[r²SCAN] NaAgF3 [C2/c, No. 15]: density = 4.46 g/cm³, energy above competing phases = 19 meV/atom, cohesive energy = 3.29 eV/atom
[r²SCAN] Zr2W3C5 [P63/mmc, No. 194]: density = 11.81 g/cm³, cohesive energy = 7.74 eV/atom, states at Fermi level = 0.137 per eV per atom
[r²SCAN] La2Ni2Zn15 [R-3m, No. 166]: density = 7.60 g/cm³, energy above competing phases = 46 meV/atom, cohesive energy = 2.34 eV/atom, states at Fermi level = 0.42 per eV per atom
[r²SCAN] Ag2WO4 [P1]: density = 7.37 g/cm³, energy above competing phases = 29 meV/atom, cohesive energy = 4.96 eV/atom [observed: Ag2WO4 (high-temperature, Pnn2): density 7.88 g/cm³]
[r²SCAN] AgCuZnF6 [R-3, No. 148]: density = 5.07 g/cm³, energy above competing phases = 61 meV/atom, cohesive energy = 3.36 eV/atom
[r2SCAN+rVV10] DyBS3 [R-3]: density = 4.20 g/cm³, energy above competing phases = 170 meV/atom
[PBE] Li3VS4 [P-43m, No. 215]: density = 1.56 g/cm³, energy above competing phases = -30 meV/atom, cohesive energy = 3.94 eV/atom
[r²SCAN] FeAl2CrO6 [R3]: density = 4.67 g/cm³, energy above competing phases = 37 meV/atom, cohesive energy = 5.89 eV/atom